First-principles data

At the r2SCAN level, ZrCrMn intermetallic (#74) shows an absorption of a small sphere in water (400 to 700 nm) of 13 μm²/μm³ and an absorption of a small sphere in water (700 to 1350 nm) of 4.6 μm²/μm³.
At the r2SCAN level, Ti2IrPdCu2In2 (P-4m2) shows an absorption of a small sphere in water (400 to 700 nm) of 13 μm²/μm³ and an absorption of a small sphere in water (700 to 1350 nm) of 4.4 μm²/μm³.
According to r2SCAN, Nb₂VPd intermetallic (#123) has an absorption of a small sphere in water (400 to 700 nm) of 12 μm²/μm³ and an absorption of a small sphere in water (700 to 1350 nm) of 3.4 μm²/μm³.
At the r2SCAN level, scandium iron ruthenium carbide (ScFe₂RuC) (#123) shows an absorption of a small sphere in water (400 to 700 nm) of 12 μm²/μm³ and an absorption of a small sphere in water (700 to 1350 nm) of 5.5 μm²/μm³.
At the r2SCAN level, Sc₂NiAl intermetallic (#25) shows an absorption of a small sphere in water (400 to 700 nm) of 14 μm²/μm³ and an absorption of a small sphere in water (700 to 1350 nm) of 7.1 μm²/μm³.
According to r2SCAN, ZrNbGe₂Sb₂ (#99) has an absorption of a small sphere in water (400 to 700 nm) of 7.2 μm²/μm³ and an absorption of a small sphere in water (700 to 1350 nm) of 3.6 μm²/μm³.
According to r²SCAN+rVV10, CaRhSb2 (R3m) has an absorption of a small sphere in water (400 to 700 nm) of 18 μm²/μm³ and an absorption of a small sphere in water (700 to 1350 nm) of 5.6 μm²/μm³.
According to r²SCAN+rVV10, Y6Sn2SbTe3 (C2/m) has an absorption of a small sphere in water (400 to 700 nm) of 14 μm²/μm³ and an absorption of a small sphere in water (700 to 1350 nm) of 5.7 μm²/μm³.
At the r2SCAN level, HfNiGa₄ intermetallic (#63) shows an absorption of a small sphere in water (400 to 700 nm) of 9.5 μm²/μm³ and an absorption of a small sphere in water (700 to 1350 nm) of 3.5 μm²/μm³.
According to r2SCAN, BaAu₂In intermetallic (#194) has an absorption of a small sphere in water (400 to 700 nm) of 31 μm²/μm³ and an absorption of a small sphere in water (700 to 1350 nm) of 5.2 μm²/μm³.
According to r2SCAN, barium zirconium ruthenium oxide (Ba₃ZrRu₂O₉) (#194) has an absorption of a small sphere in water (400 to 700 nm) of 7.5 μm²/μm³ and an absorption of a small sphere in water (700 to 1350 nm) of 4.2 μm²/μm³.
According to r2SCAN, strontium palladium copper arsenide (Sr₂Pd₄CuAs₃) (#115) has an absorption of a small sphere in water (400 to 700 nm) of 26 μm²/μm³ and an absorption of a small sphere in water (700 to 1350 nm) of 9.3 μm²/μm³.
At the r2SCAN level, IrIn4S (Imma) shows an absorption of a small sphere in water (400 to 700 nm) of 14 μm²/μm³ and an absorption of a small sphere in water (700 to 1350 nm) of 7.1 μm²/μm³.
According to r2SCAN, MgNiIrAl intermetallic (#216) has an absorption of a small sphere in water (400 to 700 nm) of 22 μm²/μm³ and an absorption of a small sphere in water (700 to 1350 nm) of 5.2 μm²/μm³.
According to r²SCAN+rVV10, Fr2TlBr4 (I4/mmm) has an absorption of a small sphere in water (400 to 700 nm) of 5.8 μm²/μm³ and an absorption of a small sphere in water (700 to 1350 nm) of 14 μm²/μm³.
At the r2SCAN level, ScHf₅ intermetallic (#8) shows an absorption of a small sphere in water (400 to 700 nm) of 12 μm²/μm³ and an absorption of a small sphere in water (700 to 1350 nm) of 5.2 μm²/μm³.